Simulation summary

HSE06 gives Sr on Ag's site in AgZnInTe3 (Cm) a transition level above valence band (+1/0) of 1.01 eV and a transition level below conduction band (+1/0) of 0.01 eV.

r2SCAN+rVV10 with HSE06 band edges predicts that Pm_{Ag} in AgInTeSe (Cc, no. 9) (remark: further charges may be stable; 4f levels left out) has a transition level above valence band (+2/0) of 0.88 eV and a transition level below conduction band (+2/0) of 0.04 eV.

r2SCAN with HSE06 band edges gives Pb_{Bi} in orthorhombic bismuth metasilicate (Cmc21, no. 36) a transition level above valence band (0/-1) of 1.10 eV and a transition level below conduction band (0/-1) of 2.92 eV.

HSE06 predicts that Cu vacancy in C13H11ClCuN3 (Cmc21) has a transition level above valence band (0/-1) of 0.92 eV and a transition level below conduction band (0/-1) of 1.55 eV.

r2SCAN+rVV10 with HSE06 band edges predicts that Mn_{Sn} in ZnSnSbAs (Cc, no. 9) (remark: further charges may be stable) has a transition level above valence band (-1/-2) of 0.36 eV and a transition level below conduction band (-1/-2) of 0.15 eV.

HSE06 gives Va_{O} in brookite titanium dioxide (Pbca, no. 61) (multiplicity 8, Wyckoff letter c, fractional position 0.18, 0.51, 0.35) (remark: further charges may be stable) a transition level above valence band (+2/+1) of 3.85 eV, a transition level below conduction band (+2/+1) of 0.02 eV, a transition level above valence band (+1/0) of 3.87 eV and a transition level below conduction band (+1/0) of 0.00 eV.

PBE0 predicts that a Cl_{O}-Sc_{Zr} pair in monoclinic zirconia (remark: the host may rearrange around Cl_O–Sc_Zr(+4)) has a transition level above valence band (+4/+2) of 0.67 eV.

DD-RSH-CAM predicts that Mg_{Y} in yttrium thiophosphate (I41/acd, no. 142) (8a position with (x, y, z) = (0, 0.25, 0.38)) has a transition level above valence band (+1/-1) of 1.02 eV and a transition level below conduction band (+1/-1) of 2.73 eV.

HSE06 gives N_{i} in Hf0.1818Si0.1818N0.1818O0.4545 glass (site-averaged) (remark: this method failed its lab check in oxides; a learned potential made the glass) a transition level above valence band (0/-3) of 2.28 eV, a transition level below conduction band (0/-3) of 2.11 eV, a transition level above valence band (+1/-3) of 2.19 eV and a transition level below conduction band (+1/-3) of 2.20 eV.

HSE06 gives Ba_{Rb} in Rb2Pd3Se4 (Fddd, no. 70) (remark: further charges may be stable) a transition level above valence band (+1/0) of 1.52 eV and a transition level below conduction band (+1/0) of 0.11 eV.

r2SCAN with HSE06 band edges predicts that N_{O} in RbTmO2 (R-3m, no. 166) (remark: 4f levels left out) has a transition level above valence band (+3/+2) of 0.11 eV, a transition level below conduction band (+3/+2) of 5.05 eV, a transition level above valence band (+2/+1) of 0.56 eV, a transition level below conduction band (+2/+1) of 4.60 eV, a transition level above valence band (+1/0) of 1.38 eV and a transition level below conduction band (+1/0) of 3.78 eV.

HSE06 predicts that interstitial Sn in SnB4O7 (Pmn21) (remark: further charges may be stable) has a transition level above valence band (+4/+2) of 1.89 eV, a transition level below conduction band (+4/+2) of 2.91 eV, a transition level above valence band (+2/0) of 2.96 eV and a transition level below conduction band (+2/0) of 1.83 eV.